DFT results

Ni3CuAl3Si5 [R3m]
functional: r2SCAN
volume of the conventional unit cell (hexagonal axes): 492.8 Å³
number of atoms in the cell: 36
volume per atom: 13.69 Å³

galena (PbS) [Fm-3m]
functional: r2SCAN+rVV10
volume of the conventional unit cell: 209.8 Å³
number of formula units Z: 4